First-principles data

- Nb2GeC MAX phase: isotropic Eliashberg theory in r2SCAN superconducting temperature by isotropic Eliashberg theory in r2SCAN, with any correction for spin-orbit coupling 0.4 K